When Sr2SbTaO6 (space group C2/m) (at 6 GPa) is calculated with DFT (PBEsol), the volume is 13.6 A^3/atom.
We ran DFT (r2SCAN) on a chemically disordered alloy of Fe₀.₅Cd₀.₅Pt (space group P4/mmm) and found that its volume is 15.6 A^3/atom.
We ran DFT (r2SCAN) on MgCu₅Ga₂ (space group P4/mmm) and found that its volume is 13.0 A^3/atom.
We ran DFT-LDA on MoSiGe (space group P3₂12) and found that its volume is 13.8 A^3/atom.
When WMoSe₂S₂ (space group Pmma) is calculated with r2SCAN+rVV10, the volume is 19.4 A^3/atom.
When Co₂Ni (space group Fd3̄m) is calculated with DFT (r2SCAN), the volume is 11.3 A^3/atom.
When Cu₂Si (space group P6̄2m) is calculated with DFT (r2SCAN), the volume is 12.0 A^3/atom.
When IrZnGa₂ (space group P4₂/mnm) is calculated with DFT (r2SCAN), the volume is 17.5 A^3/atom.
When In5Ga2NSb6 (space group R3m) is calculated with PET-OMat-S (machine-learned potential), the volume is 31.7 A^3/atom.
We ran DFT (PBEsol) on Zr₂SiGeO₈ (space group Pmma) and found that its volume is 10.7 A^3/atom.
When Ta9Nb2 (space group C2/m) is calculated with DFT (r2SCAN), the volume is 18.1 A^3/atom.
When Zr₇VMo₈O₃₂ (space group C2) is calculated with r2SCAN+U, the volume is 10.5 A^3/atom.